First-principles data

Formula & Symmetry & Case & Theory & Result \\
\hline
Pd2Cu & I4/mmm & - & EAM (force field) & minimum optical phonon frequency ω$_{min}$ at the Γ point (imaginary modes negative) 118.0 cm⁻¹ \\
tetragonal Hf$_4$RhPd & No. 123 & - & PBEsol & minimum optical phonon frequency ω$_{min}$ at the Γ point (imaginary modes negative) 57.59 cm⁻¹; phonon contribution to the basal-plane electrical resistivity at 300 K 22.85 uOhm cm; ρ$_c$ (phonon-limited, 300 K) 36.13 uOhm cm; λ$_{ep}$ 0.433; electronic mean free path at T = 300 K 5.348 nm \\
trigonal Ta$_5$VC$_3$ & No. 156 & - & MACE-MPA-0 (machine-learned potential) & minimum optical phonon frequency ω$_{min}$ at the Γ point (imaginary modes negative) 49.97 cm⁻¹ \\
orthorhombic ordered ScAs$_{0.25}$Sb$_{0.75}$ & No. 65 & - & PBEsol & minimum optical phonon frequency ω$_{min}$ at the Γ point (imaginary modes negative) 75.44 cm⁻¹ \\
rhombohedral AlTe & No. 166 & initial structure: C2/m & r²SCAN+D3(BJ) & minimum optical phonon frequency ω$_{min}$ at the Γ point (imaginary modes negative) 51.91 cm⁻¹; Tr(κ$_L$)/3 at 300 K 12.00 W/(m·K); phonon thermal conductivity κ$_{ph}$ in the plane normal to c at 300 K 17.24 W/(m·K); average κ$_L$ at 300 K (isotopically pure) 12.92 W/(m·K) \\
orthorhombic MnAlGe & No. 62 & - & PET-OMat-S (machine-learned potential) & minimum optical phonon frequency ω$_{min}$ at the Γ point (imaginary modes negative) 111.0 cm⁻¹ \\
K2ThSb2 & P-3m1 & - & HISS+SOC & minimum optical phonon frequency ω$_{min}$ at the Γ point (imaginary modes negative) 78.26 cm⁻¹ \\
tetragonal Co$_2$Pt$_4$AuNi & No. 99 & - & EAM (force field) & minimum optical phonon frequency ω$_{min}$ at the Γ point (imaginary modes negative) 41.82 cm⁻¹ \\
tetragonal LaCo$_2$GeP & No. 107 & - & PBEsol & minimum optical phonon frequency ω$_{min}$ at the Γ point (imaginary modes negative) 139.8 cm⁻¹ \\
wurtzite-kesterite Ag$_2$ZnSnS$_4$ & - & (001) in-plane biaxial strain of -0.75% & HSE06 & minimum optical phonon frequency ω$_{min}$ at the Γ point (imaginary modes negative) 35.51 cm⁻¹ \\
W3S8O & Cmmm & at 8 GPa & PBEsol & minimum optical phonon frequency ω$_{min}$ at the Γ point (imaginary modes negative) -400.4 cm⁻¹ \\
MgCd2WO6 & R3 & - & PBEsol & minimum optical phonon frequency ω$_{min}$ at the Γ point (imaginary modes negative) 39.24 cm⁻¹ \\